{"formula": "monoclinic ordered Mg0.5Hg0.25Zn0.25Te", "sg": "Pm", "xc": "SevenNet-l3i5 (machine-learned potential)", "formation energy per atom [eV/atom]": -0.59}
{"formula": "monoclinic ordered Ca2Mg0.5Cd0.5PAs", "sg": "Cm", "xc": "DFT-PBEsol", "V/N [Å³/atom]": 23.9}
{"formula": "tetragonal GaNi6As", "sg": "P4/mmm", "xc": "DFT-r2SCAN", "width of the hyperbolic region [eV]": 0.00, "average interband contribution to Im(ε) in the 800–2500 nm range": 60}
{"formula": "monoclinic Pu2ScCs3Te6", "sg": "C2/m", "xc": "r²SCAN+rVV10", "first-neighbor distance r(Sc–Te) [Å]": 2.98, "first-neighbor distance r(Pu–Te) [Å]": 3.15, "first-neighbor distance r(Cs–Te) [Å]": 3.75}
{"formula": "Sc3Cu2", "sg": "P4/mbm", "xc": "DFT-r2SCAN", "width of the hyperbolic region [eV]": 0.00, "average interband contribution to Im(ε) in the 800–2500 nm range": 47}
{"formula": "monoclinic ordered YAgSe1.5S0.5", "sg": "Cm", "xc": "DFT-r2SCAN", "remark": "signs depend on the cell's orientation", "piezoelectric coefficient d11 [pC/N]": 1.5, "piezoelectric coefficient d12 [pC/N]": -0.4, "piezoelectric coefficient d13 [pC/N]": -0.8, "piezoelectric coefficient d15 [pC/N]": -3.4, "piezoelectric coefficient d24 [pC/N]": 0.1, "piezoelectric coefficient d26 [pC/N]": -2.6}
{"formula": "pyrochlore In2Ge2O7", "case": "Mg incorporated on the In sublattice (Mg(In)), growth conditions giving the lowest defect formation energy", "xc": "r²SCAN with HSE06 band edges", "remark": "further charges may be stable", "defect formation energy at mid-gap [eV]": 1.00}
{"formula": "hexagonal TbH3", "xc": "DFT-r2SCAN", "Pugh's ductility index (B/G)": 1.43, "P-wave velocity V_P [km/s]": 4.81, "transverse sound velocity [km/s]": 2.89, "v_m [km/s]": 3.20, "Debye temperature (Θ_D) [K]": 447, "κ_ph,min [W/mK]": 1.3}
{"formula": "orthorhombic PuAuCsS3", "sg": "Cmcm", "xc": "r²SCAN+rVV10", "ΔE_hull [meV/atom]": 0.0, "crystal binding energy relative to isolated atoms [eV/atom]": 4.32, "volumetric mass density [g/cm^3]": 6.89}
{"formula": "monoclinic Ga2Mg2BaN4", "sg": "Cm", "xc": "DFT-r2SCAN", "n(Ba 5p) per atom summed over filled states": 5.9, "occupied Ba 5p band centre relative to the VBM [eV]": -11.85, "n(Ga 4s) per atom summed over filled states": 0.8, "occupied Ga 4s band centre relative to the VBM [eV]": -7.56, "n(Ga 4p) per atom summed over filled states": 1.1, "occupied Ga 4p band centre relative to the VBM [eV]": -3.05}
{"formula": "orthorhombic ordered Cs0.5Rb0.5SiTe2", "sg": "Fmm2", "case": "start: r²SCAN", "xc": "G₀W₀@r²SCAN", "lowest direct r2SCAN+G0W0 bandgap [eV]": 3.29, "minimum direct gap minus fundamental gap from G0W0 on top of r2SCAN [eV]": 0.10}
{"formula": "tetragonal InPt4Ba2Ge3", "sg": "P-4m2", "xc": "DFT-r2SCAN", "Re ε_r at 633 nm wavelength": -4.7, "imaginary part of the dielectric function at 633 nm": 17}
{"formula": "tetragonal ZnPt4MgSb", "sg": "P4/mmm", "xc": "HSE12+SOC", "V/N [Å³/atom]": 16.6}
{"formula": "monoclinic Ag2Ba2Se3", "sg": "C2/m", "xc": "r²SCAN+rVV10", "electron effective mass m_e* along the b direction [mₑ]": 0.21, "electron m* at 20° relative to [101] [mₑ]": 0.23, "electron m* at 5° relative to [10−1] [mₑ]": 0.29}
{"formula": "NaPr(SeO4)2", "sg": "P-1", "xc": "DFT-r2SCAN", "specific heat c_v at 298 K [J/g·K]": 0.496}
{"formula": "monoclinic CuBaN", "sg": "C2/c", "xc": "DFT-r2SCAN", "interband contribution to ε_2 at 0.5 eV": 2.2, "interband contribution to ε_2 at 0.75 eV": 1.8, "interband contribution to ε_2 at 1 eV": 2.4, "interband contribution to ε_2 at 1.25 eV": 4.7, "interband contribution to ε_2 at 1.5 eV": 5.3, "interband contribution to ε_2 at 2 eV": 6.9}